{"formula": "hexagonal Li3P", "sg": "P63/mmc", "case": "C on P's site, in the growth that favours it most", "xc": "r2SCAN with HSE06 band edges", "midgap formation energy [eV]": 2.30}
{"formula": "Cu2 Pu1 Te4 Tl2", "sg": "C2/m", "xc": "r2SCAN+rVV10", "minimum copper–tellurium bond distance d_min [angstrom]": 2.63, "minimum plutonium–tellurium bond distance d_min [angstrom]": 3.05, "minimum thallium–tellurium bond distance d_min [angstrom]": 3.43}
{"formula": "In1 P1 Sr1", "sg": "P3m1", "case": "keeping the SrInAs lattice", "xc": "HSE06", "calculated smallest valence-to-conduction band gap at the same k-point [eV]": 0.805}
{"formula": "CuPt-ordered InGaP2", "sg": "R3m", "case": "interstitial Ga", "xc": "r2SCAN with HSE06 band edges", "remark": "further charges may be stable", "(+3/+2) charge transition level above the VBM [eV]": 0.40, "(+3/+2) charge transition level below the CBM [eV]": 1.09, "(+2/+1) charge transition level above the VBM [eV]": 0.58, "(+2/+1) charge transition level below the CBM [eV]": 0.91, "(+1/0) charge transition level above the VBM [eV]": 1.47, "(+1/0) charge transition level below the CBM [eV]": 0.01}
{"formula": "Zr3Ru2Cu", "sg": "Cmmm", "xc": "r2SCAN", "heat of formation [eV per atom]": -0.5}
{"formula": "Au1 O6 Sc1 Sr2", "sg": "Fm-3m", "case": "under 9 GPa pressure", "xc": "LDA", "remark": "doubtful", "electron effective mass [m0]": 0.51}
{"formula": "Ca3 N2 O1 Zn1", "sg": "P4/mmm", "case": "600 K", "xc": "r2SCAN", "100 × F_cubic/F_harmonic at classical thermal displacements": 25, "4ph percentage of the scattering rate of heat-carrying modes": 15, "Wigner coherence term as a percentage of total κL": 8}
{"formula": "Ba1 Pd3 Sb2", "sg": "C2/m", "xc": "r2SCAN", "unscreened Drude plasma frequency ħω_p [eV]": 3.37, "minimum unscreened ħω_p over polarizations [eV]": 2.03, "energy of the lowest plasmon mode [eV]": 12.16, "localised surface plasmon Q factor (−ε1/ε2) for 633 nm light": 0.18, "solar absorptance αs (opaque) [%]": 46, "daylight transmittance of a 10 nm film [%]": 42}